First-principles data

Q: What does r2SCAN+rVV10 and r2SCAN give for F1 O2 V1 (No. 62)?
A: The α_e is 4.17, the stabilisation energy of the electron polaron is 333 meV, the Frohlich coupling strength for holes is 3.94, the polaron binding energy E_p (holes) is 316 meV and the mean energy of the longitudinal polar phonons is 75 meV.

Task: estimate the r2SCAN+rVV10 and r2SCAN result for Sr3Ca3As4P2 (P-62m).
Answer: α_e 0.718, stabilisation energy of the electron polaron 21 meV, polaronic electron mass 0.28 m_e, Frohlich coupling strength for holes 0.834, polaron binding energy E_p (holes) 24 meV and polaronic hole mass 0.63 m_e

Task: estimate the DFT-r2SCAN result for Mg8 N6 Zn1 (No. 193).
Answer: α_e 0.779, stabilisation energy of the electron polaron 49 meV, polaronic electron mass 0.22 m_e and mean energy of the longitudinal polar phonons 62 meV

Task: estimate the DFT-r2SCAN result for Ag1 Hf1 S4 Sc1 (No. 74).
Answer: α_e 0.986, stabilisation energy of the electron polaron 35 meV, polaronic electron mass 0.44 m_e, Frohlich coupling strength for holes 1.19, polaron binding energy E_p (holes) 43 meV and polaronic hole mass 0.62 m_e

Task: estimate the DFT-r2SCAN result for Mg1 S4 Zn3 (No. 6).
Answer: α_e 0.627, stabilisation energy of the electron polaron 28 meV, polaronic electron mass 0.24 m_e, Frohlich coupling strength for holes 1.40, polaron binding energy E_p (holes) 63 meV and polaronic hole mass 1.5 m_e

Task: estimate the DFT-r2SCAN result for ZnSnF4 (P-1).
Answer: α_e 4.47, stabilisation energy of the electron polaron 185 meV, polaronic electron mass 2.3 m_e, Frohlich coupling strength for holes 7.45 and mean energy of the longitudinal polar phonons 39 meV

Q: What does DFT-r2SCAN give for Al1 Ca2 Ga1 O5 (No. 46)?
A: The α_e is 1.97, the stabilisation energy of the electron polaron is 149 meV, the polaronic electron mass is 0.67 m_e and the mean energy of the longitudinal polar phonons is 74 meV.

Q: What does DFT-r2SCAN give for BaAgAuS2 (Cmme)?
A: The α_e is 1.93, the stabilisation energy of the electron polaron is 41 meV, the polaronic electron mass is 0.81 m_e, the Frohlich coupling strength for holes is 1.58, the polaron binding energy E_p (holes) is 34 meV and the polaronic hole mass is 0.56 m_e.

Q: What does DFT-r2SCAN give for NdTaO4 (C2/c)?
A: The α_e is 2.93, the stabilisation energy of the electron polaron is 192 meV, the polaronic electron mass is 2.1 m_e, the Frohlich coupling strength for holes is 4.14, the polaron binding energy E_p (holes) is 277 meV and the mean energy of the longitudinal polar phonons is 63 meV.

Q: What does DFT-r2SCAN give for O6 Te2 Ti1 (No. 14)?
A: The α_e is 2.82, the stabilisation energy of the electron polaron is 172 meV, the polaronic electron mass is 1.6 m_e, the Frohlich coupling strength for holes is 4.95 and the polaron binding energy E_p (holes) is 315 meV.

Task: estimate the r2SCAN+rVV10 and r2SCAN result for C11H10Cl2N4OZn (No. 43).
Answer: α_e 8.94 and mean energy of the longitudinal polar phonons 29 meV

Task: estimate the r2SCAN+rVV10 and r2SCAN result for Ba2MgBi2 (Cmc21).
Answer: α_e 0.407, stabilisation energy of the electron polaron 6.4 meV, polaronic electron mass 0.14 m_e, Frohlich coupling strength for holes 0.680, polaron binding energy E_p (holes) 11 meV and polaronic hole mass 0.34 m_e

Task: estimate the r2SCAN+rVV10 and r2SCAN result for Cd1 H2 O2 (No. 164).
Answer: α_e 1.51, stabilisation energy of the electron polaron 94 meV, polaronic electron mass 0.45 m_e, Frohlich coupling strength for holes 3.20, polaron binding energy E_p (holes) 205 meV and mean energy of the longitudinal polar phonons 61 meV

Q: What does DFT-r2SCAN give for Ga1 O3 Sc1 (No. 185)?
A: The α_e is 1.53, the stabilisation energy of the electron polaron is 123 meV, the polaronic electron mass is 0.60 m_e, the Frohlich coupling strength for holes is 4.73, the polaron binding energy E_p (holes) is 404 meV and the mean energy of the longitudinal polar phonons is 79 meV.

Q: What does DFT-r2SCAN give for β-NaFeO2-type MgSnN2?
A: The α_e is 0.428, the stabilisation energy of the electron polaron is 35 meV, the polaronic electron mass is 0.20 m_e, the Frohlich coupling strength for holes is 1.14 and the polaron binding energy E_p (holes) is 95 meV.

Task: estimate the DFT-r2SCAN result for weberite-type Ho3TaO7.
Answer: α_e 3.33, stabilisation energy of the electron polaron 248 meV, Frohlich coupling strength for holes 3.83, polaron binding energy E_p (holes) 288 meV and polaronic hole mass 5.0 m_e

Task: estimate the DFT-r2SCAN result for hexagonal Y(OH)3.
Answer: α_e 2.86, stabilisation energy of the electron polaron 193 meV, polaronic electron mass 1.1 m_e, Frohlich coupling strength for holes 4.17, polaron binding energy E_p (holes) 284 meV and mean energy of the longitudinal polar phonons 65 meV

Task: estimate the DFT-r2SCAN result for As2 Mg1 (No. 98).
Answer: α_e 0.289, stabilisation energy of the electron polaron 7.5 meV, polaronic electron mass 0.17 m_e, Frohlich coupling strength for holes 0.436, polaron binding energy E_p (holes) 11 meV and polaronic hole mass 0.37 m_e

Q: What does DFT-r2SCAN give for H4 Li3 Rh1 (No. 63)?
A: The α_e is 0.638, the stabilisation energy of the electron polaron is 32 meV and the polaronic electron mass is 0.25 m_e.

Task: estimate the DFT-r2SCAN result for In1 Na1 O6 Si2 (No. 15).
Answer: α_e 2.11, stabilisation energy of the electron polaron 146 meV, polaronic electron mass 0.66 m_e, Frohlich coupling strength for holes 5.71 and mean energy of the longitudinal polar phonons 67 meV

Task: estimate the DFT-r2SCAN result for Na4Li5(BO3)3 (C2/c).
Answer: α_e 3.78, stabilisation energy of the electron polaron 219 meV, polaronic electron mass 1.4 m_e and mean energy of the longitudinal polar phonons 55 meV

Task: estimate the DFT-r2SCAN result for Ba1 F1 O3 P1 (No. 14).
Answer: α_e 3.91, stabilisation energy of the electron polaron 152 meV, polaronic electron mass 1.2 m_e and mean energy of the longitudinal polar phonons 37 meV

Task: estimate the r2SCAN+rVV10 and r2SCAN result for MgCdTe2 (I-42d).
Answer: α_e 0.481, stabilisation energy of the electron polaron 12 meV, polaronic electron mass 0.17 m_e, Frohlich coupling strength for holes 1.06, polaron binding energy E_p (holes) 27 meV and polaronic hole mass 0.94 m_e

Q: What does DFT-r2SCAN give for Ba2 Cl1 Cu1 O2 (No. 166)?
A: The α_e is 3.91, the stabilisation energy of the electron polaron is 134 meV, the polaronic electron mass is 3.4 m_e and the mean energy of the longitudinal polar phonons is 32 meV.

Task: estimate the r2SCAN+rVV10 and r2SCAN result for Ga1 S3 Y1 (No. 40).
Answer: α_e 1.53, stabilisation energy of the electron polaron 62 meV, polaronic electron mass 0.98 m_e, Frohlich coupling strength for holes 2.14, polaron binding energy E_p (holes) 90 meV and polaronic hole mass 2.4 m_e

Task: estimate the r2SCAN+rVV10 and r2SCAN result for rhombohedral Bi2Se3 (R-3m).
Answer: α_e 0.483, stabilisation energy of the electron polaron 9.0 meV, polaronic electron mass 0.17 m_e, Frohlich coupling strength for holes 0.654, polaron binding energy E_p (holes) 12 meV and polaronic hole mass 0.34 m_e

Q: What does DFT-r2SCAN give for Ga3 N5 Sr3 (No. 2)?
A: The α_e is 0.957, the stabilisation energy of the electron polaron is 51 meV, the polaronic electron mass is 0.27 m_e, the Frohlich coupling strength for holes is 2.36, the polaron binding energy E_p (holes) is 127 meV and the mean energy of the longitudinal polar phonons is 53 meV.

Q: What does DFT-r2SCAN give for F10 Hf2 Sr1 (No. 15)?
A: The α_e is 13.5, the Frohlich coupling strength for holes is 17.7 and the mean energy of the longitudinal polar phonons is 41 meV.